{"formula": "Pd2Pt9In", "sg": "No. 123", "xc": "DFT-r2SCAN", "colour parameter L*": 89, "redness (a*)": 1, "CIELAB yellow-blue coordinate b*": 6, "C*": 6}
{"formula": "HfZr2Pd9", "sg": "No. 123", "xc": "DFT-r2SCAN", "colour parameter L*": 83, "redness (a*)": -1, "CIELAB yellow-blue coordinate b*": -5, "C*": 5}